Calculated properties

compound, symmetry, case, functional, result
orthorhombic Ru₂Si₃, -, "neutral Va_{Ru} center, 4c position, (x, y, z) = (0, 0.04, 0.25), ruthenium-rich environment", r²SCAN, formation energy before geometry optimization 4.32 eV; net moment change 0.0 Bohr magnetons
Cd₂GeSiAs₄, I4̄, "neutral Va_{As} center, As-rich regime", r2SCAN+rVV10, formation energy before geometry optimization 2.95 eV
CsCl-type RhAl, -, "neutral Va_{Al} center, Al-rich regime", r²SCAN, formation energy before geometry optimization 2.28 eV; net moment change 0.0 Bohr magnetons